| crystal | space group | system | functional | remark | result | expt. |
|---|---|---|---|---|---|---|
| LaPdSi3 | I4mm | - | r²SCAN, for the best-conducting or the mean polarisation | - | energy of the lowest plasmon for the best-conducting or the mean polarisation 15.62 eV | - |
| LiGdS2 | R-3m | - | PBE | - | density 4.52 g/cm³; energy above competing phases -30 meV/atom; cohesive energy 4.70 eV/atom | - |
| zinc-blende ZnS | F-43m | +1.5% [111] uniaxial strain | MACE-MPA-0 (machine-learned potential) | - | energy relative to the unstrained cell 1.617 meV/atom; uniaxial stress, positive in tension 1.715 GPa | - |
| Be2V3F13 | R-3m | - | PET-OMat, quasi-harmonic to first order (on a structure that the potential relaxed and DFT didn't) | - | mean linear thermal expansion at 300 K by a learned potential 0.4 10⁻⁶/K; mean linear thermal expansion from 300 to 1000 K by a learned potential 2.6 10⁻⁶/K; thermal expansion along a at 300 K by a learned potential 2.2 10⁻⁶/K; thermal expansion along b at 300 K by a learned potential 2.2 10⁻⁶/K; thermal expansion along c at 300 K by a learned potential -3.4 10⁻⁶/K | - |
| α-quartz silicon(IV) oxide | P3221 | -1.5% [1-100] uniaxial strain | PBEsol | - | lattice constant a 4.906 Å; lattice constant c 5.458 Å; density 2.609 g/cm³; mean distance to the nearest neighbour 1.620 Å; shortest distance from Si to its first shell of neighbours 1.620 Å; longest distance from Si to its first shell of neighbours 1.625 Å | unstrained SiO2 (low quartz (trigonal), P3121): a = 4.91, c = 5.4 Å (low-temperature form, called beta in source); unstrained SiO2 (α-quartz (low quartz), P3121): density 2.65 g/cm³ |
| CaNiO3 | R-3c | - | r²SCAN, harmonic | - | lowest optical phonon at Γ (negative if imaginary) by r2SCAN -87 cm⁻¹; highest phonon at Γ without the LO shift by r2SCAN 662 cm⁻¹; lowest phonon among the waves that double the cell (negative if imaginary) by r2SCAN -44 cm⁻¹; most imaginary phonon (negative, or 0 if there is none) by r2SCAN -87 cm⁻¹; top of the phonon spectrum by r2SCAN 662 cm⁻¹ | - |
| LaBiCu2Se4 | P3m1 | - | r2SCAN | - | bulk modulus 61 GPa | - |
| ordered Mg0.5Cd0.5Se | I-42d | - | PBEsol | - | volume 27.1 Å³/atom | - |
| Be center in Al8Ga28N36 | - | - | HSE06 level and multiphonon plus radiative capture, with detailed balance | - | DLTS peak temperature 239 K | - |
| Li5Sr | P6/mmm | - | r2SCAN | - | density 1.23 g/cm³; energy above competing phases 11 meV/atom; cohesive energy 1.61 eV/atom; states at Fermi level 0.57 per eV per atom | - |
| fcc gold | - | - | revPBE | - | density of states within about 0.2 eV of the Fermi level 0.296 states/eV per atom; mean Fermi velocity 13.21 10⁵ m/s; shear modulus (Hill average) 17.74 GPa; Young's modulus (Hill average) 50.83 GPa; elastic constant C11 140.2 GPa; elastic constant C12 119.2 GPa | shear modulus 27 GPa (fcc), Young's modulus 80 GPa, C11 186 GPa (fcc, single crystal, 298 K), C12 163.8 GPa (single crystal) |
| K3PdO2 | C2/m | - | r2SCAN | the magnetic order is undecided | net moment 0.00 μB/atom | - |
| La2YLuO6 | P3m1 | - | PBE | - | density 7.115 g/cm³; mean distance to the nearest neighbour 2.337 Å; lattice constant a 3.794 Å; lattice constant c 11.94 Å; mean distance from the Lu site to its 4 nearest neighbours 2.232 Å | - |
| ordered Ga0.5Al0.5N | P4/mmm | - | PBEsol | - | lattice constant a 2.927 Å; lattice constant c 4.143 Å; density 5.834 g/cm³; mean distance to the nearest neighbour 2.070 Å; shortest distance from Al to its first shell of neighbours 2.070 Å; longest distance from Al to its first shell of neighbours 2.071 Å | - |
| Mg2SnSe4 | Pnma | - | r2SCAN | without LO-TO splitting | top optical phonon 303 cm-1 | - |
| WV2Ru | Fm-3m | - | PET-OMAD-S (machine-learned potential) | without LO-TO splitting | top optical phonon 267 cm-1 | - |
| B1 rubidium chloride | - | at p = 0.5 GPa | SCAN | - | calculated smallest direct gap 5.639 eV | RbCl (Fm-3m) at ambient pressure: band gap 8.3 eV |
| Li6BN3 | R-3 | - | r2SCAN | - | net moment 0.00 μB/atom | - |
| Pt2HfAl | P63/mmc | - | r2SCAN | - | shear modulus 80.8 GPa; Young's modulus 214 GPa | - |
| CsNbSe3 | Cmc21 | - | r²SCAN+rVV10 | - | volume 30.2 Å³/atom | - |
| rubidium germanium triiodide | Pm-3m | temperature: 300 | self-consistent phonons (a learned potential corrected by PBEsol, on DFT's structure as the potential relaxed it when warm) | - | temperature from which it is stable by SCPH in a potential corrected to PBEsol 630 K | - |
| thallium bismuth disulfide | R3m | - | a fit to the RPA's screening (on r²SCAN's bands) | - | inverse range of the screening 1.20 Å⁻¹ | - |
| Sr2Mn3As2O2 | I4/mmm | - | r²SCAN+rVV10 | - | density 5.54 g/cm³; energy above competing phases -54 meV/atom; cohesive energy 4.60 eV/atom; states at Fermi level 0.28 per eV per atom | - |
| CaMg3O4 | Pm-3m | - | PBEsol | - | density 3.448 g/cm³; mean distance to the nearest neighbour 2.200 Å; lattice constant a 4.401 Å; mean distance from Ca to its 6 nearest neighbours 2.200 Å; mean distance from Mg to its 6 nearest neighbours 2.200 Å | - |
| wurtzite GaN | P63mc | neutral Ga vacancy, 36-atom cell | PBE | - | net spin moment of the cell 3 μB; largest spin moment on one atom 0.497 μB | - |
| Rb2SBr6 | Fm-3m | - | r²SCAN+rVV10 | - | density 4.12 g/cm³; energy above competing phases 3 meV/atom; cohesive energy 2.46 eV/atom | - |
| Pr2YPt2 | C2/m | H_{i} defect | r2SCAN | 4f moments left out | binding energy of one added H atom 0.83 eV; volume that one added H atom takes up 2.9 Å³; change of the cell's net moment with one H atom added -0.74 μB | - |
| ScBiPo3 | C2/m | - | r²SCAN+rVV10 | - | density 8.37 g/cm³; energy above competing phases 39 meV/atom; cohesive energy 3.42 eV/atom | - |
| Lu2InC | P63/mmc | - | r²SCAN, for the best-conducting or the mean polarisation | above a zero of ε1 at 2.90 eV that is too damped to count | energy of the lowest plasmon for the best-conducting or the mean polarisation 13.75 eV | - |
| indium antimonate | P2/c | - | optB86b-vdW | - | density 6.76 g/cm³; energy above competing phases 5 meV/atom | InSbO4 (tetragonal, P42/mnm): density 6.89 g/cm³ (calculated from lattice parameters) |
| In4P3As | I-42m | - | LDA | - | volume 25.3 Å³/atom | - |
| BeZnSeTe | R3m | +2% [0001] uniaxial strain | PBEsol | - | bulk modulus 60 GPa | - |